DFT results

compound, symmetry, functional, result
Li2RuO3, Immm, r2SCAN, volume of the conventional unit cell (12 atoms) 104.1 Å³; volume per atom 8.674 Å³
SnBiYO6, "P321, trigonal", r2SCAN+rVV10, unit cell volume (Z = 3) 355.6 Å³